| crystal | symmetry | system | method | remark | result |
|---|---|---|---|---|---|
| ordered Hf3In0.25Al0.75 | P4/mmm | - | r2SCAN | - | colour CIELAB (L*) 82; colour CIELAB (a*) -2; colour CIELAB (b*) 5; colour CIELAB (C*) 5 |
| Zn2Co2Mn | R-3m | - | r2SCAN | - | volume 12.2 Å³ per atom |
| MoCuF6 | I4/mmm | - | r²SCAN+U | - | field gradient Vzz (Cu) 27.2 ×10²¹ V/m²; field gradient's asymmetry (Cu) 0.00; quadrupole coupling size (Cu) 145 MHz; highest NQR line (Cu) 72.4 MHz; field gradient Vzz (Mo) -10.5 ×10²¹ V/m²; field gradient's asymmetry (Mo) 0.00 |
| PdCs2C2 | P-3m1 | at 300 K | r2SCAN | - | lattice thermal conductivity (a) 1.1 W/(m K); lattice thermal conductivity (b) 1.1 W/(m K); lattice thermal conductivity (c) 12 W/(m K) |
| RbCaVBr6 | P312 | - | r²SCAN+U+rVV10 | - | site moments (V) 1.86 μB |
| Sr2Nb5O9(001)/FeRh(100) junction | - | - | r²SCAN+rVV10 | - | work of separation 2.57 J/m²; shortest distance across 1.99 Å; contact potential -0.51 eV |
| NbNi2 | I4/mmm | (001) surface, 3.9 Å film | r²SCAN+rVV10 | doubtful: it includes the strain energy of another functional's geometry | surface energy 2.86 J/m² |
| KCN | Pmmn | - | rev-vdW-DF2 | in the model cell's axes, which needn't be the real crystal's | elastic constant C11 28.3 GPa; elastic constant C12 2.9 GPa; elastic constant C13 21.2 GPa; elastic constant C33 41.9 GPa; elastic constant C44 2.4 GPa; elastic constant C66 4.2 GPa |
| PtBa4 | P2/m | (0 0 1) slab, Ba termination above Ba and Pt | r²SCAN+rVV10 | - | outer atoms move out from slab middle (Ba) -0.30 Å |
| C16H16Se2 | P21/c | - | r²SCAN+rVV10 | - | electron density of states mass 8.1 m_e; effective density of conduction states at 300 K 5.8e+20 per cm³; distance to the next conduction band 0.00 eV; hole mass 5.2 m_e; hole density of states mass 4.0 m_e; effective density of valence states at 300 K 2e+20 per cm³ |
| ZrNi2Si | P63/mmc | - | r2SCAN | - | states at the Fermi level 0.63 per eV per atom |
| Ga3Bi5Cl12 | R-3c | - | r²SCAN+rVV10 shifted to the HSE06 gap | - | refractive index at long wavelengths 2.32; electronic permittivity 5.38; refractive index at 589 nm 2.62; birefringence at long wavelengths 0.226; birefringence at 589 nm 0.355; onset of direct absorption at 1 per μm 2.46 eV |
| V2AmK2RbO8 | P-3m1 | - | r2SCAN | - | volume 17.3 Å³ per atom |
| Hf8C4N3 | C2/m | - | r2SCAN | - | mean Bader basin volume (Hf) 12.6 Å³; mean Bader basin volume (C) 13.7 Å³; mean Bader basin volume (N) 12.6 Å³ |
| WScCa2O6 | P21/c | - | r²SCAN+U | - | mean Bader charge (Ca) 1.60 e; mean Bader charge (Sc) 2.09 e; mean Bader charge (W) 2.86 e; mean Bader charge (O) -1.36 e |
| Ba3Bi2 | R-3c | - | r²SCAN+rVV10 | - | density 5.18 g/cm³; cohesive energy 3.42 eV/atom |